Computed values

| Compound | Space group | Functional | Result |
|---|---|---|---|
| Cd2Hg2Se3Te | P3m1 | r2SCAN | unit cell volume 246.0 Å³; number of atoms in the cell 8; volume per atom 30.75 Å³ |
| Pd₃Si₂ | R-3m, No. 166 | MACE-MPA-0 (machine-learned potential) | unit cell volume (hexagonal axes) 223.4 Å³; number of formula units Z 3; volume per atom 14.89 Å³ |